LiAg2F4 in Fddd, orthorhombic; r²SCAN; Curie temperature (Tc): 53 K; magnetic transition temperature (MFA): 152 K; paramagnetic Curie–Weiss temperature: 152 K; energy span of the magnon dispersion: 376 meV